Simulation summary

DFT-r2SCAN gives MgSc₂Hf₃N₆ (C2/m, No. 12) a C_abs/V of a small sphere in water (400–700 nm) of 21 μm²/μm³ and a C_abs/V of a small sphere in water (700–1350 nm) of 21 μm²/μm³.
HSEsol predicts that W2Ta2Si7Ge (I4mm) has a volume of 13.9 A^3/atom.